Q: What does r²SCAN give for rhombohedral In₁₂Sn₆Bi (space group #166)?
A: The computed E_g is 0.00 eV.

Task: estimate the r2SCAN+U result for Ba2SrY2Cu2PtO10 (space group C2/m).
Answer: computed E_g 1.90 eV